First-principles data

## Ti2PtAl3 (space group P63/mmc)
GGA-PBEsol results
remark: doubtful
net magnetic moment: 0.24 μB per formula unit

## MgSn5Si4Se12 (space group P312)
r2SCAN+rVV10 results
magnetic moment: 0.00 μB/formula unit

## Ba4Pt3O9 (space group P1)
r2SCAN+rVV10 results
total magnetic moment per formula unit: 0.00 μB

## Er2Rh5Zn3 (space group R-3m)
r²SCAN results
remark: 4f moments left out
magnetic moment: 0.00 μB per formula unit

## SmCsSe2 (space group R-3m)
AM05+U results
remark: other calculations of this phase find no net moment
total magnetic moment per formula unit: 5.06 μB

## NbMo2Se4Te2 (space group P3m1)
DFT-LDA results
net moment per formula unit: 0.00 μB

## FeS (space group P4/nmm)
optB88-vdW results
remark: not the ground state; doubtful: it relaxed to a cell whose proportions differ from the given one's by over 8%
total spin moment per formula unit: 1.42 μB

## Ni8Sn (space group I4/mmm)
HSE results
remark: doubtful: it relaxed to a cell whose proportions differ from the given one's by over 8%
net moment: 5.36 μB/formula unit